First-principles data

According to DFT-r2SCAN, intermetallic Ta$_{6}$RhSn (space group No. 200) has a L* of 85, a CIELAB a* (+ red, − green) of 2, a CIELAB yellow-blue coordinate b* of 6 and a CIELAB chroma C* of 7.